Calculations on orthorhombic Sr₃Pt₄Sb₄ (space group Immm) with r2SCAN+rVV10 yield an interband ε2 (0.5 eV) of 35, an interband ε2 (0.75 eV) of 25, an interband ε2 (1 eV) of 14, an interband ε2 (1.25 eV) of 14, an interband ε2 (1.5 eV) of 15 and an interband ε2 (2 eV) of 9.1.

Calculations on SmAu2Si2 (space group I4/mmm) with r2SCAN meta-GGA yield an interband ε2 (3 eV) of 18 and an interband ε2 (5 eV) of 6.8.

With r2SCAN meta-GGA, we obtain for tetragonal MgPt₄Ge₂ (space group P4₂/mnm) an interband ε2 (3 eV) of 11 and an interband ε2 (5 eV) of 6.7.

With r2SCAN meta-GGA, we obtain for trigonal ordered Ba₀.₅Sr₀.₅CuP (space group P3̄m1) an interband ε2 (3 eV) of 11 and an interband ε2 (5 eV) of 6.0.